| Compound | Symmetry | System | Theory | Remark | Result |
|---|---|---|---|---|---|
| FI2Y | P6_3/mmc, hexagonal | - | HSE06+D3 | - | lowest optical phonon at the zone centre (negative if imaginary) 11.52 cm⁻¹ |
| AgOTeY | P4/nmm, tetragonal | - | TASK | - | calculated band gap 2.41 eV |
| BRu3Zr | Pm-3m, cubic | - | DFT (r2SCAN) | - | unscreened plasma energy of free electrons 4.57 eV; lowest plasmon 13.88 eV; sunlight absorbed by an opaque piece 50 %; daylight through a 10 nm film 25 %; mean interband ε2 from 800 to 2500 nm 20 |
| Mg3ZnO4 | Cm | Zn on Mg's site, site 2a at 0.5 0 0.5, in the growth that favours it most | r2SCAN with HSE06 band edges | Its formation energy is below zero at every Fermi level, so either the crystal takes up this defect in bulk, or a competing phase that would limit it isn't listed | formation energy with Fermi level in mid gap -0.15 eV |
| B4H16LiSc | Ccc2, orthorhombic | - | DFT (r2SCAN) | - | elastic constant (C11) 21.3 GPa; elastic constant (C12) 7.1 GPa; elastic constant (C13) 10.2 GPa; elastic constant (C22) 15.2 GPa; elastic constant (C23) 5.7 GPa; elastic constant (C33) 18.2 GPa |
| AgCuZr2 | P4mm, tetragonal | - | DFT (r2SCAN) | - | field gradient Vzz (Cu) -1.66 ×10²¹ V/m²; field gradient's asymmetry (Cu) 0.00; quadrupole coupling size (Cu) 8.86 MHz; highest NQR line (Cu) 4.43 MHz; field gradient Vzz (Ag) -1.34 ×10²¹ V/m²; field gradient's asymmetry (Ag) 0.00 |
| BaN3W | P2_1/c, monoclinic | - | hybrid DFT (HSE06) | - | calculated band gap 2.29 eV |
| GaSc2Zn3 | Pmm2, orthorhombic | - | DFT (r2SCAN) | - | states at the Fermi level per eV per atom of its element (Sc 3d) 1.03; states at the Fermi level per eV per atom of its element (Zn 3d) 0.015; states at the Fermi level per eV per atom of its element (Ga 4s) 0.013; states at the Fermi level per eV per atom of its element (Ga 4p) 0.24 |